When Sc3Ir2In (P4/mmm, #123) is calculated with PET-OMAD-S (machine-learned potential), the cell volume (6 atoms) is 108.8 Å³.

We ran DFT (PBE) on vanadium monophosphide (VP) (Fm-3m, #225) (remark: doubtful) and found that its unit cell volume (Z = 4) is 111.4 Å³.

When NaLiMgSi (F-43m, #216) is calculated with r2SCAN meta-GGA, the cell volume (16 atoms) is 290.1 Å³.

When CaCu6Ge2 (I4/mmm, #139) is calculated with r2SCAN+rVV10, the unit cell volume is 261.2 Å³ and the number of formula units Z is 2.

We ran r2SCAN meta-GGA on Sc4NiZn (F-43m, #216) and found that its unit cell volume (96 atoms) is 1888 Å³ and its volume per atom is 19.67 Å³.

When Mg3HgTe4 (Cmmm) is calculated with r2SCAN meta-GGA, the cell volume is 435.5 Å³, the number of formula units Z is 2 and the volume per atom is 27.22 Å³.

We ran r2SCAN meta-GGA on Zr2Ta3Ge4 (P2_1/c, #14) and found that its unit cell volume is 313.2 Å³ and its number of formula units Z is 2.

When CaMnO2 (I4_1/amd, #141) is calculated with r2SCAN+U, the volume of the unit cell is 197.3 Å³, the number of formula units Z is 4 and the volume per atom is 12.33 Å³.

We ran SevenNet-l3i5 (machine-learned potential) on BaBiSe2Br (I4mm, #107) (remark: doubtful: it relaxed to a cell whose proportions differ from the given one's by over 8%) and found that its conventional cell volume is 423.3 Å³ and its number of formula units Z is 2.

When CoAgSi2 (Pmn2_1, #31) is calculated with PET-OMat-S (machine-learned potential), the volume of the unit cell is 121.5 Å³ and the number of formula units Z is 2.

We ran DFT-LDA on PtNO2F6 (Cmmm, #65) (remark: doubtful: the run may have ended in a false, metastable or unconverged electronic or spin state) and found that its unit-cell volume (Z = 2) is 225.0 Å³.

When Y2MgAg (Fm-3m, #225) is calculated with r2SCAN meta-GGA, the conventional cell volume (16 atoms) is 410.2 Å³ and the volume per atom is 25.64 Å³.

We ran HSE06 hybrid DFT on Gd15LuCu16O48 (R3, #146) and found that its cell volume (hexagonal axes) is 2602 Å³, its number of atoms in the cell is 240 and its volume per atom is 10.84 Å³.

When Co3Ni4Al4 (P3m1, #156) is calculated with DFT (PBEsol), the unit cell volume (11 atoms) is 129.1 Å³.

When Sc2Ga2Sn (P4/mbm, #127) is calculated with r2SCAN meta-GGA, the unit cell volume is 198.6 Å³ and the number of atoms in the cell is 10.

When Ba2AgSb (Fm-3m) is calculated with DFT (PBEsol), the cell volume is 547.1 Å³, the number of atoms in the cell is 16 and the volume per atom is 34.19 Å³.

We ran DFT-LDA on Er5C2N2 (C2/m, #12) and found that its cell volume is 286.2 Å³ and its number of formula units Z is 2.

We ran PET-OMat-S (machine-learned potential) on Y2Ni2Si (C2/m) and found that its cell volume V is 179.7 Å³, its number of atoms in the cell is 10 and its volume per atom is 17.97 Å³.

When Co2Pt (C2/m, #12) is calculated with r2SCAN meta-GGA, the unit-cell volume (12 atoms) is 149.9 Å³.

We ran r2SCAN meta-GGA on Rb2LiIrI6 (P-3m1, #164) and found that its conventional cell volume (Z = 1) is 393.7 Å³.

When Mg2ZnCl6 (C2/m, #12) is calculated with PET-OMat-S+D3(BJ) (machine-learned potential), the volume of the unit cell is 392.1 Å³ and the number of atoms in the cell is 18.

We ran PET-OMat-S (machine-learned potential) on Ga2AlPAs2 (Imm2, #44) and found that its unit cell volume (Z = 2) is 272.7 Å³ and its volume per atom is 22.73 Å³.

When MnRhCoAl (P-42m) is calculated with r2SCAN meta-GGA, the unit cell volume is 203.0 Å³ and the number of formula units Z is 4.

We ran DFT (PBE) on WSi2Ru (Fm-3m, #225) and found that its unit cell volume (16 atoms) is 216.9 Å³.

We ran DFT (PBEsol) on CoZnSn2O6 (R3, #146) and found that its unit cell volume (hexagonal axes, Z = 3) is 339.6 Å³.

We ran r2SCAN+rVV10 on Pt3Au (P4/mmm) and found that its unit cell volume is 62.44 Å³, its number of formula units Z is 1 and its volume per atom is 15.61 Å³.

When ordered Sn0.4Si0.2Ge0.4 (Cm, #8) is calculated with PET-OMat-S (machine-learned potential), the conventional cell volume (20 atoms) is 555.0 Å³.

When Mg14CoMnO16 (P4/mmm) is calculated with r2SCAN+U, the unit-cell volume (Z = 1) is 302.1 Å³.

We ran DFT (PBEsol) on BaAgSn (Imm2, #44) and found that its unit cell volume (12 atoms) is 343.5 Å³.

When niobium(IV) bromide (NbBr4) (Cc, #9) is calculated with r2SCAN+D4, the unit cell volume (40 atoms) is 1155 Å³ and the volume per atom is 28.88 Å³.

We ran r2SCAN meta-GGA on tricopper germanide (Cu3Ge) (Pm-3m, #221) and found that its unit cell volume (Z = 1) is 49.57 Å³.

We ran PBEsol+U on AuCu3-type YSn3 and found that its unit cell volume is 100.2 Å³ and its number of atoms in the cell is 4.